r2SCAN+rVV10 predicts that Mn2Te6TiTl2 in C2/m, #12 has a g(EF) of 0.42 per eV per atom.